Simulation summary

Calculations on ScNi2Ge (P63/mmc) with r²SCAN yield a volume of the unit cell of 112.9 Å³, a number of formula units Z of 2 and a volume per atom of 14.11 Å³.
Calculations on Ga4Se3S (P3m1) with PBE+D3(BJ) yield a volume of the unit cell of 191.1 Å³ and a number of formula units Z of 1.
With r²SCAN+D3(BJ), we obtain for AsP5 (Cm) a volume of the unit cell (Z = 2) of 244.4 Å³.
With r²SCAN, we obtain for Li4CaO (I4/mmm) a volume of the unit cell of 667.1 Å³ and a number of atoms in the cell of 36.